Cu3Au-type Pt3Ti by r²SCAN -> mean linear thermal expansion at 300 K in the full quasi-harmonic approximation by r2SCAN 10.0 10⁻⁶/K, share of the other modes' expansion at 300 K that stiffening modes cancel, by r2SCAN 0.0 %